Computed values

Calculations on tetragonal YCu4Al8Si [I4/mmm] with r²SCAN yield an absorption cross section per unit volume of a small sphere in water from 400 to 700 nm of 10 μm²/μm³ and an absorption cross section per unit volume of a small sphere in water from 700 to 1350 nm of 6.8 μm²/μm³.
With HSE06, we obtain for NdZnAsO [P4/nmm] an intrinsic thermopower at 900 K of -180 uV/K.
With vdW-DF-cx, we obtain for orthorhombic AgInS [Ima2] (lattice parameters set to AgAuS values) (remark: doubtful) a density of states within about 0.4 eV of the Fermi energy of 0.321 states/eV per atom.
With r²SCAN, we obtain for monoclinic RbTl2InBr4 [P2/m] (remark: without LO-TO splitting) a highest optical phonon frequency at Γ of 96 cm-1.